Al1 As1 P1 Sc1 [I4_1md, no. 109] by r2SCAN => volume of the conventional unit cell (Z = 4) 298.5 Å³
β-Ca3Al2N4 by r2SCAN => volume of the conventional unit cell 477.0 Å³, number of formula units Z 4, volume per atom 13.25 Å³
cubic PdS2 by SevenNet-0 (machine-learned potential) => volume of the conventional unit cell (12 atoms) 207.1 Å³, volume per atom 17.26 Å³
face-centered cubic Th by TPSS => volume of the conventional unit cell 126.8 Å³, number of atoms in the cell 4, volume per atom 31.71 Å³
TiNiAl4 [Amm2] by PBE => volume of the conventional unit cell 176.6 Å³, number of atoms in the cell 12, volume per atom 14.71 Å³
Ru-Ga compound Ru2Ga3 [P6_3/mmc, no. 194] by PBE => volume of the conventional unit cell 160.1 Å³, number of formula units Z 2
Ta-Nb-Pb compound Ta3Nb5Pb [Imm2, no. 44] by SevenNet-0 (machine-learned potential) => volume of the conventional unit cell (18 atoms) 338.3 Å³, volume per atom 18.79 Å³
CoNiSi2 (cobalt nickel silicide) [Pmn2_1, no. 31] by PBEsol => volume of the conventional unit cell (8 atoms) 92.70 Å³
HoNiSb [F-43m] by r2SCAN0 => volume of the conventional unit cell (Z = 4) 245.3 Å³
Sr2Zn2As3 (strontium zinc arsenide) [C2/m, no. 12] by PBE => volume of the conventional unit cell 685.4 Å³, number of atoms in the cell 28
A15 Mo3Ga [Pm-3n] by PBE => volume of the conventional unit cell 122.3 Å³, number of atoms in the cell 8
GeSiO4 [Cmmm] by MACE-MPA-0 (machine-learned potential) => volume of the conventional unit cell 106.4 Å³, number of atoms in the cell 12
c-TiS2 by GFN1-xTB (tight binding) => volume of the conventional unit cell 901.4 Å³, number of atoms in the cell 48, volume per atom 18.78 Å³
Cu by RPBE => volume of the conventional unit cell (4 atoms) 49.55 Å³
massicot (PbO) by r2SCAN => volume of the conventional unit cell (Z = 4) 164.0 Å³, volume per atom 20.50 Å³
Pt-Ni-Zn compound PtNi2Zn [I-4m2, no. 119] by PBEsol => volume of the conventional unit cell (Z = 2) 97.76 Å³
O32 Ti1 Y15 [Cm, no. 8] by r2SCAN => volume of the conventional unit cell 1217 Å³, number of formula units Z 2
Zn2YSi2 (zinc yttrium silicide) [P4/mmm, no. 123] by r2SCAN-L => volume of the conventional unit cell 87.02 Å³, number of atoms in the cell 5
InAl5As6 [Pm] by PET-MAD-S 1.6 (machine-learned potential) => volume of the conventional unit cell (12 atoms) 285.1 Å³
wurtzite ZnS [P6_3mc, no. 186] by PBE+D3(BJ) => volume of the conventional unit cell 78.10 Å³, number of atoms in the cell 4
chalcopyrite AgGaSe2 [I-42d, no. 122] by LDA => volume of the conventional unit cell 386.0 Å³, number of formula units Z 4, volume per atom 24.13 Å³
Mo-Al compound Mo3Al [Fm-3m, no. 225] by PET-OMat-S (machine-learned potential) => volume of the conventional unit cell 248.1 Å³, number of atoms in the cell 16
Ba3ZrTi2O9 (barium zirconium titanium oxide) [Cmmm, no. 65] by PBE => volume of the conventional unit cell 411.3 Å³, number of atoms in the cell 30
F2 Mo1 O2 [Fmm2, no. 42] by r2SCAN => volume of the conventional unit cell 265.0 Å³, number of atoms in the cell 20, volume per atom 13.25 Å³
Zr-Ru compound Zr5Ru [Cmmm, no. 65] by HISS => volume of the conventional unit cell (Z = 2) 256.7 Å³, volume per atom 21.39 Å³
Th3TlC2 (thorium thallium carbide) [P6_3/mmc, no. 194] by PBEsol => volume of the conventional unit cell (12 atoms) 271.9 Å³, volume per atom 22.66 Å³
Hf-Zn-Al-Ga compound HfZn3AlGa2 [C2/m, no. 12] by HSEsol => volume of the conventional unit cell 246.7 Å³, number of formula units Z 2
ZrVSi (zirconium vanadium silicide) [P4/nmm, no. 129] by PBE => volume of the conventional unit cell (6 atoms) 98.37 Å³
As2 In4 N1 P1 [P-4m2, no. 115] by SCAN => volume of the conventional unit cell 190.8 Å³, number of formula units Z 1, volume per atom 23.85 Å³
CaNb2O4 (calcium niobium oxide) [Pbcm, no. 57] by HSE06 => volume of the conventional unit cell (28 atoms) 349.2 Å³
Ru-Co-Pt-Ir compound RuCoPtIr [P4mm, no. 99] by PBEsol => volume of the conventional unit cell 53.04 Å³, number of atoms in the cell 4
O13 Si4 V4 [P-1, no. 2] by r2SCAN+U => volume of the conventional unit cell 472.5 Å³, number of atoms in the cell 42